In the lab, CoSi2 on Si shows a Schottky barrier for electrons of 0.65 eV (n-type) and a Schottky barrier for holes of 0.42 eV (film, (110) face, epitaxial (110) silicide, tentatively 8-fold interface). cubic CoSi2 (111) deposited on cubic Si (111) was studied in r2SCAN+rVV10 with HSE06 band edges (remark: this method failed a lab check: a barrier's change between two metals on one substrate), where its barrier height ΦBn equals 0.60 eV and its barrier height ΦBp equals 0.51 eV.

lanthanum iridium germanide (La4IrGe2) (C2/m) was studied in DFT-r2SCAN, where its Drude plasma energy ħΩ_p equals 2.46 eV, its root-mean-square Fermi velocity equals 2.74 ×10⁵ m/s, its ρλ equals 24.1 ×10⁻¹⁶ Ω m², its plasma frequency along the direction where it is lowest equals 2.28 eV, its largest principal plasma frequency equals 2.67 eV and its ρλ product along the best axis equals 20.6 ×10⁻¹⁶ Ω m².

calcium zirconium tantalum nitride (Ca4ZrTa3N8) (R-3m) was studied in DFT-r2SCAN, where its mean atoms-in-molecules (AIM) charge on Ca equals 1.38 e, its mean atoms-in-molecules (AIM) charge on Zr equals 2.21 e, its mean atoms-in-molecules (AIM) charge on Ta equals 2.34 e and its mean atoms-in-molecules (AIM) charge on N equals -1.84 e.

Within DFT-r2SCAN, Co2Ir (Cmcm) is found to have an imaginary part of the dielectric constant due to interband transitions at 3 eV of 18 and an imaginary part of the dielectric constant due to interband transitions at 5 eV of 7.3.